When 2H-NbSe2 (space group P63/mmc) (ε_biax = +4.5% in the (0001) plane) is calculated with mBEEF, the N(E) within ~0.2 eV of EF is 1.080 states/eV per atom.
We ran DFT-r2SCAN on Li2EuMg2Ge2 (space group R-3m) and found that its formation energy per atom is -0.51 eV atom⁻¹.
When conduction-band electrons in ordered GaAs0.25P0.75 (space group P-43m) is calculated with PBEsol on HSE06 bands, the drift mobility μd at T = 300 K is 490 cm²/Vs, the weighted mobility μw at 300 K is 89 cm²/Vs, the D(300 K) is 13 cm²/s, the τm(300 K) is 100 fs, the acoustic-mode share of the electrical resistance to the nearest 5 per cent is 10 and the 300 K effective mass for conductivity calculations is 0.37 m_e.
When Hf2TiPd4Sb4 (space group I-42m) is calculated with DFT-r2SCAN, the average Hf Bader charge is 1.74 e, the average Ti Bader charge is 1.50 e, the average Pd Bader charge is -1.04 e and the average Sb Bader charge is -0.21 e.